Task: estimate the r2SCAN result for a dilute Cu solute in UBN (#63).
Answer: solution enthalpy ΔH_sol of copper 2.04 eV, heat of solution of copper at its solubility limit 2.04 eV, misfit volume of Cu 9.1 Å^3 and heat of solution at saturation minus that from the element 0.00 eV

Task: estimate the LDA result for a dilute Cu solute in V2Ta3Si3B (#193).
Answer: solution enthalpy ΔH_sol of copper 0.51 eV, heat of solution of copper at its solubility limit 0.53 eV, misfit volume of Cu -0.1 Å^3 and heat of solution at saturation minus that from the element 0.03 eV